Simulation summary

DFT-r2SCAN run on Pb3SnSe2Te2 (P4/mmm) finished: unit cell volume (8 atoms) = 253.6 Å³, volume per atom = 31.70 Å³
r²SCAN+rVV10 run on K3Sc4Te8 (R-3m) finished: unit cell volume (hexagonal axes) = 1496 Å³, number of formula units Z = 3, volume per atom = 33.25 Å³